r2SCAN run on LaYIn6 [P4/mmm] finished: 5s-projected electron count per In site in the occupied bands = 1.1, mean energy of the filled indium 5s states measured from the Fermi level = -5.28 eV, 5p-projected electron count per In site in the occupied bands = 1.9, mean energy of the filled indium 5p states measured from the Fermi level = -2.79 eV
r2SCAN+rVV10 run on KPbPS4 [Pnma] finished: 3p-projected electron count per S site in the occupied bands = 4.7, sulfur 3p band centre (filled states only, valence band top at zero) = -2.01 eV
r2SCAN run on ZnRb3B5O10 [P21/c, monoclinic] finished: 2p-projected electron count per O site in the occupied bands = 5.0, oxygen 2p band centre (filled states only, valence band top at zero) = -2.75 eV
r2SCAN run on CsCO2N5 [C2/c, monoclinic] finished: 5p-projected electron count per Cs site in the occupied bands = 6.0, cesium 5p band centre (filled states only, valence band top at zero) = -5.37 eV, 2p-projected electron count per C site in the occupied bands = 2.1, carbon 2p band centre (filled states only, valence band top at zero) = -4.46 eV, 2p-projected electron count per O site in the occupied bands = 4.4, oxygen 2p band centre (filled states only, valence band top at zero) = -2.88 eV
r2SCAN run on AuSrBaGe3 [Fmmm, orthorhombic] finished: 4p-projected electron count per Ge site in the occupied bands = 3.4, mean energy of the filled germanium 4p states measured from the Fermi level = -2.92 eV
r2SCAN run on SnMgSi4O10 [P4/ncc, tetragonal] finished: 2p-projected electron count per O site in the occupied bands = 5.2, oxygen 2p band centre (filled states only, valence band top at zero) = -3.94 eV
r2SCAN+rVV10 run on CdCl2-type magnesium chloride finished: 3p-projected electron count per Cl site in the occupied bands = 5.7, chlorine 3p band centre (filled states only, valence band top at zero) = -1.52 eV
r2SCAN run on AcCs3As2O6 [P-3m1, trigonal] finished: 5p-projected electron count per Cs site in the occupied bands = 5.9, cesium 5p band centre (filled states only, valence band top at zero) = -7.68 eV, 6d-projected electron count per Ac site in the occupied bands = 1.3, actinium 6d band centre (filled states only, valence band top at zero) = -3.48 eV, 5f-projected electron count per Ac site in the occupied bands = 0.5, actinium 5f band centre (filled states only, valence band top at zero) = -2.69 eV
r2SCAN run on ZnRhCa3 [Pmmn, orthorhombic] finished: 4d-projected electron count per Rh site in the occupied bands = 9.1, mean energy of the filled rhodium 4d states measured from the Fermi level = -1.94 eV, 3d-projected electron count per Zn site in the occupied bands = 10, mean energy of the filled zinc 3d states measured from the Fermi level = -7.33 eV
r2SCAN run on ZnAu3Th2 [Imm2, orthorhombic] finished: 6d-projected electron count per Th site in the occupied bands = 3.1, mean energy of the filled thorium 6d states measured from the Fermi level = -2.74 eV, 5f-projected electron count per Th site in the occupied bands = 0.6, mean energy of the filled thorium 5f states measured from the Fermi level = -2.10 eV, 5d-projected electron count per Au site in the occupied bands = 9.5, mean energy of the filled gold 5d states measured from the Fermi level = -5.16 eV
r2SCAN+rVV10 run on Bi5O7F [P-1] finished: 6s-projected electron count per Bi site in the occupied bands = 1.7, bismuth 6s band centre (filled states only, valence band top at zero) = -8.17 eV, 6p-projected electron count per Bi site in the occupied bands = 1.4, bismuth 6p band centre (filled states only, valence band top at zero) = -3.35 eV, 2p-projected electron count per O site in the occupied bands = 5.0, oxygen 2p band centre (filled states only, valence band top at zero) = -2.36 eV
r2SCAN run on InSrGe [P63/mmc, hexagonal] finished: 4p-projected electron count per Ge site in the occupied bands = 3.4, mean energy of the filled germanium 4p states measured from the Fermi level = -2.60 eV